Simulation summary

Calculations on Ag₂Sr₂TeSF₂ (P4mm, no. 99) with DFT (r2SCAN) yield a strongest infrared line of 220 cm-1, a strongest infrared line's intensity of 539 km/mol, a total infrared intensity of 2174 km/mol and a highest polar longitudinal frequency of 359 cm-1.
Calculations on chalcopyrite ZnGeSb₂ (I4̄2d, no. 122) (absolute temperature 600 K) with r2SCAN+rVV10 yield a median free path (heat carriers) of 110 nm, a median speed (heat carriers) of 2.2 km/s and a median lifetime (heat carriers) of 50 ps.